First-principles data

According to r2SCAN+U, Ca5Co2Sc2O12 in C2 has a unit cell volume (42 atoms) of 511.6 Å³.
At the DFT (PBEsol) level, CsMg2Hg2As3 in Pmmm shows a unit cell volume (Z = 1) of 211.8 Å³.
At the HSE06 hybrid DFT level, GaScN2 in C2/m shows a unit cell volume of 249.8 Å³ and a number of formula units Z of 6.
According to r2SCAN meta-GGA, Ag5Zn in P-6m2 has a unit cell volume of 100.9 Å³ and a number of atoms in the cell of 6.
According to DFT (PBEsol), ZnNb2Se6 in P42/mnm has a unit cell volume (Z = 2) of 418.9 Å³ and a volume per atom of 23.27 Å³.
According to MACE-MPA-0 (machine-learned potential), Mg2PbP2 in P-4m2 has a unit cell volume (Z = 1) of 110.3 Å³ and a volume per atom of 22.06 Å³.
At the LAK level, Ga4Bi3N in Pm-3m shows a unit cell volume (8 atoms) of 201.9 Å³.
According to r2SCAN+rVV10, Si3PH9 in P21/c has a unit cell volume of 704.6 Å³ and a number of atoms in the cell of 52.
At the r2SCAN meta-GGA level, AgBSe2 in Pna21 shows a unit cell volume of 309.6 Å³ and a number of formula units Z of 4.
At the HSE06 hybrid DFT level, ZrMoSiGe in Pmm2 shows a unit cell volume of 135.9 Å³, a number of formula units Z of 2 and a volume per atom of 16.99 Å³.
According to r2SCAN+U, Cs4Co4O9 in P1 has a unit cell volume of 354.5 Å³ and a number of atoms in the cell of 17.
At the r2SCAN+U level, MgNiP2O7 in C2 shows a unit cell volume of 233.0 Å³ and a number of atoms in the cell of 22.
At the r2SCAN meta-GGA level, Cr5Si in Cmmm shows a unit cell volume (Z = 2) of 147.2 Å³.
At the r2SCAN meta-GGA level, Ag2HgGeTe3S in Cm shows a unit cell volume of 476.9 Å³ and a number of formula units Z of 2.
According to r2SCAN meta-GGA, Nb3C in Pmmn has a unit cell volume of 122.3 Å³ and a number of formula units Z of 2.
According to r2SCAN+rVV10, Mn(NH3)2I2 in Pbam has a unit cell volume of 329.6 Å³ and a number of formula units Z of 2.